Formula & Space group & Method & Unit cell volume [Å³] & Number of atoms in the cell \\
\hline
MoLiF₄ & P2₁/c & r²SCAN+U & 144.0 & 12 \\